[DFT-r2SCAN] Pr8B7Cl7 (P-1): volume of the unit cell = 916.5 Å³, number of formula units Z = 2
[DFT-r2SCAN] MoTe2Zr6 (P-62m, hexagonal): volume of the unit cell (9 atoms) = 198.0 Å³, volume per atom = 22.00 Å³
[DFT-PBEsol] Ga2Li2S6Si (Cc, monoclinic): volume of the unit cell = 888.8 Å³, number of atoms in the cell = 44, volume per atom = 20.20 Å³
[PET-OMAD-S (machine-learned potential)] Bi3K2Mg4Rb2Sb (I4mm, tetragonal): volume of the unit cell = 805.6 Å³, number of formula units Z = 2
[r2SCAN+rVV10] Li2NO15Sb8ScZr (C2, monoclinic): volume of the unit cell = 876.4 Å³, number of atoms in the cell = 56
[DFT-r2SCAN] Ca2O3Zn (P-6m2, hexagonal): volume of the unit cell = 178.7 Å³, number of formula units Z = 2
[HSE06+D3(BJ)] Hf6Se3Te (Amm2, orthorhombic): volume of the unit cell = 413.3 Å³, number of formula units Z = 2
[DFT-PBEsol] MgSe4V2 (C2/m, monoclinic): volume of the unit cell = 259.3 Å³, number of atoms in the cell = 14
[DFT-r2SCAN] Hf2NiPt (Amm2): volume of the unit cell (8 atoms) = 139.6 Å³
[DFT-r2SCAN] Na4O4PdPt (Pmmm, orthorhombic): volume of the unit cell = 135.0 Å³, number of atoms in the cell = 10
[r2SCAN+rVV10] Cs2Ge3In6Te14 (P-3m1, trigonal): volume of the unit cell (25 atoms) = 941.2 Å³
[PBE+D3(BJ)] Mo3Se3Te5Zr (Pm, monoclinic): volume of the unit cell = 278.5 Å³, number of formula units Z = 1
[DFT-PBEsol] Y6Zr21C26 (Fm-3m): volume of the unit cell (212 atoms) = 2864 Å³, volume per atom = 13.51 Å³
[DFT-PBE] β-BFe: volume of the unit cell = 63.68 Å³, number of formula units Z = 4
[optB88-vdW] SnTe (Cmcm, orthorhombic): volume of the unit cell = 277.2 Å³, number of formula units Z = 4
[rVV10] Cd2Al2Se5 (P-3m1): volume of the unit cell = 230.4 Å³, number of formula units Z = 1
[PET-OMat-S (machine-learned potential)] CoFeNi3Pt4 (Cm, monoclinic): volume of the unit cell (Z = 2) = 234.1 Å³, volume per atom = 13.00 Å³
[DFT-r2SCAN] CoSn4 (I41/acd): volume of the unit cell = 891.6 Å³, number of atoms in the cell = 40
[DFT-r2SCAN] Hf24In7Ga8B24 (P321): volume of the unit cell = 919.8 Å³, number of formula units Z = 1
[DFT-r2SCAN] AgBaC4Rb (I4mm, tetragonal): volume of the unit cell = 356.2 Å³, number of formula units Z = 2
[r2SCAN+rVV10] KSiTe2 (P-421c, tetragonal): volume of the unit cell (Z = 8) = 1174 Å³
[DFT-r2SCAN] Ge2SiSn (P3m1, trigonal): volume of the unit cell = 200.1 Å³, number of atoms in the cell = 8
[DFT-r2SCAN] Cu2O4Zr (P-1, triclinic): volume of the unit cell = 307.2 Å³, number of formula units Z = 4
[DFT-r2SCAN] BiNOTh2 (P3m1, trigonal): volume of the unit cell (Z = 1) = 110.7 Å³
[r2SCAN+U+rVV10] francisite (BiClCu3O8Se2): volume of the unit cell = 437.1 Å³, number of atoms in the cell = 30
[DFT-r2SCAN] NiS (Fm-3m, cubic): volume of the unit cell = 104.3 Å³, number of formula units Z = 4
[MACE-MPA-0+D3(BJ) (machine-learned potential)] GeO8Sn3 (Cmmm, orthorhombic): volume of the unit cell (24 atoms) = 278.9 Å³
[PET-OMat-S (machine-learned potential)] B2CErNi2 (I4/mmm, tetragonal): volume of the unit cell = 128.5 Å³, number of atoms in the cell = 12
[MACE-MPA-0 (machine-learned potential)] AgAuNiSn (P3m1, trigonal): volume of the unit cell = 73.68 Å³, number of atoms in the cell = 4, volume per atom = 18.42 Å³
[BEEF-vdW] CuLa4Zn (P4/mmm, tetragonal): volume of the unit cell = 179.9 Å³, number of atoms in the cell = 6
[DFT-HSE06] CdMg4O6Zn (C2/m, monoclinic): volume of the unit cell (24 atoms) = 240.4 Å³, volume per atom = 10.02 Å³
[DFT-PBE] face-centered cubic Li: volume of the unit cell (4 atoms) = 80.86 Å³